First-principles data

According to DFT (PBEsol), neutral Nb_Pd in Ta2Nb5Pd (I4/mmm) (32-atom supercell) has a density of states within about 0.4 eV of the Fermi level of 1.063 states/eV per atom.
At the DFT (PBEsol) level, Ga2Al5As7 (R3m) shows a formation energy of -0.40 eV per atom.